DFT results

We ran HSE06+SOC on 1T-titanium diselenide (P-3m1, no. 164) and found that its intrinsic σ/τ at room temperature is 24 ×10¹⁸ per Ω m s, its intrinsic σ/τ at 600 K is 28 ×10¹⁸ per Ω m s and its intrinsic σ/τ at 900 K is 34 ×10¹⁸ per Ω m s.
We ran HSEsol on K24Bi7AuCl48 (P-1, no. 2) and found that its formation energy from the elements is -1.67 eV per atom.
We ran r2SCAN on LaPt3Ga2 (P6/mmm) and found that its density of states at the Fermi level is 0.31 per eV per atom.
When palladium monogermanide (P213, no. 198) (at p = 5 GPa) is calculated with HSE12s, the wavenumber of the lowest-lying optical phonon at the Brillouin zone centre (negative if imaginary) is 59.76 1/cm.
We ran r²SCAN+rVV10 on the (110) facet of BaSr2CrF8 (P-1, no. 2) (3.5 Å slab) and found that its maximum spin magnetic moment on a single atom is 3.243 Bohr magnetons.
We ran r2SCAN on Sc6Fe17Ga6Sb (Fm-3m) and found that its formation energy from the elements is -0.19 eV per atom.
When Zr2Si (001) [I4/mcm] grown on NbN (100) [Fm-3m] is calculated with r²SCAN+rVV10, the work of separation W_sep is 2.91 J/m2, the shortest distance across the interface is 2.24 angstrom and the contact potential difference (CPD) is 0.88 eV.
When Al2SiO4(OH)2 (Pna21) is calculated with HSE06, the computed energy band gap is 7.62 eV.